DFT results

Cs2Hg5Cd in Amm2
functional: r²SCAN+rVV10
density: 8.16 g/cm³
energy above competing phases: 59 meV/atom
cohesive energy: 1.01 eV/atom
states at Fermi level: 0.57 per eV per atom

Ba₄O₃(O₂) in I4mm, tetragonal
functional: HSE06
calculated least direct gap: 3.42 eV